formula; symmetry; theory; result
FeCo2Ga4; I4/mmm; r2SCAN meta-GGA; "conventional cell volume 185.8 Å³; number of formula units Z 2; volume per atom 13.27 Å³"
Sc2TaAgC2; P63/mmc; r2SCAN meta-GGA; conventional cell volume (12 atoms) 176.4 Å³
CsRbK2Lu4P4O2; Amm2; r2SCAN meta-GGA; conventional cell volume (28 atoms) 714.6 Å³
Ca7Bi3N2; I4/mmm; r2SCAN+rVV10; "conventional cell volume 604.1 Å³; number of formula units Z 2; volume per atom 25.17 Å³"
CuAlSe2; C2; HSE06+D3(BJ); "conventional cell volume (Z = 2) 159.0 Å³; volume per atom 19.88 Å³"
ZnBeO2; I-42d; HSE06 hybrid DFT; "conventional cell volume (Z = 4) 143.8 Å³; volume per atom 8.990 Å³"
MgSiO3; C2/m; GGA-PBEsol; "conventional cell volume 183.2 Å³; number of atoms in the cell 20"
Mg2GeSiO6; R3; r2SCAN meta-GGA; "conventional cell volume (hexagonal axes) 276.3 Å³; number of formula units Z 3; volume per atom 9.210 Å³"